Calculated properties

DFT-PBEsol gives TaTiMo3 in I4mm, tetragonal an elastic tensor component C33 of 362.4 GPa, an elastic tensor component C44 of 61.27 GPa, an intraband plasma frequency ωp (isotropic average) of 6.732 eV, an in-plane Drude plasma frequency of 7.185 eV, a c-axis Drude plasma frequency of 5.720 eV and a ρ × λ (directional average) of 6.888 10⁻¹⁶ Ω m².
r2SCAN shifted to the HSE06 gap predicts that BeMoN2 in P63mc, hexagonal has a n(0) of 3.22, an optical dielectric constant of 10.4, a RI at 589 nm of 3.53, a long-wavelength birefringence of 0.551, an optical birefringence at 589 nm of 0.795 and a threshold energy for direct absorption of 1 per micrometer of 2.38 eV.
HSE06 + SOC predicts that holes in the valence band of BaPdTe in I41md, tetragonal has a thermopower at 300 K for a doping level of 1e+18 cm⁻³ of 526 uV/K and a thermopower at 300 K for a doping level of 1e+21 cm⁻³ of 54 uV/K.
DFT-r2SCAN predicts that GaCr2Se4 in Fd-3m has an average QTAIM atomic volume of Ga of 16.4 Å3, an average QTAIM atomic volume of Cr of 11.1 Å3 and an average QTAIM atomic volume of Se of 28.1 Å3.
r2SCAN+rVV10 shifted to the HSE06 gap predicts that (H3O)I·2H2O in Cc, monoclinic has a n(0) of 1.70, an optical dielectric constant of 2.91, a RI at 589 nm of 1.74, a long-wavelength birefringence of 0.012, an optical birefringence at 589 nm of 0.009 and an Abbe's number of 33.
DFT-r2SCAN predicts that Mn4AuGeC2 in P-6m2 has a DOS at EF with SOC of 0.45 per eV per atom.
DFT-r2SCAN predicts that ScNiB3 in Cmcm has a number of 3d electrons per scandium atom in filled states of 1.9, a normalized first moment of the occupied Sc 3d projected density of states about EF of -3.21 eV, a number of 3d electrons per nickel atom in filled states of 8.7, a normalized first moment of the occupied Ni 3d projected density of states about EF of -2.70 eV, a number of 2p electrons per boron atom in filled states of 2.6 and a normalized first moment of the occupied B 2p projected density of states about EF of -4.40 eV.
DFT-PBEsol predicts that RaMgAsH in P3m1 (remark: without LO-TO splitting) has a highest optical phonon frequency at Γ of 949 cm⁻¹.
mBJ predicts that Ba2LuAgO4 in P4/mmm, tetragonal has a hole effective mass (harmonic mean over directions) of 1.097 m₀.
DFT-HSE06 gives ilmenite-type LiTaO3 in R-3 a calculated energy gap of 6.1 eV. As measured, LiTaO3 (R3c) has a band gap of 4.7 eV.
DFT-r2SCAN predicts that the (132) surface of HfZn3 in Cmcm has a work function Φ of 4.5 eV.
r2SCAN with HSE06 band edges gives substitutional Mn on the Rh site (Mn_{Rh}) in rhodium sesquioxide(II) (under the most favorable growth conditions for the defect) (remark: further charges may be stable) a defect formation energy at the valence band maximum (q = 0) of 0.33 eV and a defect formation energy at the valence band maximum (q = -1) of 2.14 eV.